Within LDA, Ti2SSe2Te (space group P3m1, #156) is found to have a mean density of states in a window of roughly ±0.2 eV centred on E_F of 0.394 states/eV per atom.
The (100) facet of cubic SnBaO3 (terminated by BaO over SnO2, from the bulk band edges) was studied in r²SCAN, where its valence band maximum below the vacuum level equals 4.00 eV. Experimentally, SnBaO3 (Pm-3m) has a surface ionisation energy of 7.01 eV.